Simulation summary

When Ba2As (Fm-3m) is calculated with DFT-PBEsol, the density of states within about 0.2 eV of the Fermi energy is 0.818 states/eV per atom, the mean Fermi speed is 3.437 10⁵ m/s, the intraband plasma frequency ω$_{p}$ (isotropic average) is 2.718 eV and the orientationally averaged ρλ figure of merit is 25.74 10⁻¹⁶ Ω m².
We ran optB88-vdW on tetragonal AgCu$_{2}$Mo (P4/mmm, No. 123) and found that its density of states within about 0.2 eV of the Fermi energy is 0.492 states/eV per atom and its mean Fermi speed is 5.443 10⁵ m/s.